Calculated properties

According to r2SCAN, intermetallic NiZnAl4 (space group I41/amd, tetragonal) has a unit cell volume (24 atoms) of 384.0 Å³ and a volume per atom of 16.00 Å³.